Calculated properties

formula; space group; system; functional; result
Sn2CuPtLa; P21/m; -; r2SCAN; "interband ε2 (0.5 eV) 38; interband ε2 (0.75 eV) 23; interband ε2 (1 eV) 17; interband ε2 (1.25 eV) 16; interband ε2 (1.5 eV) 15; interband ε2 (2 eV) 16"
2H-WSe2; P63/mmc; +3.6% shear strain between [11-20] and [1-100]; optB88-vdW; lowest optical phonon at the zone centre (negative if imaginary) 21.36 cm⁻¹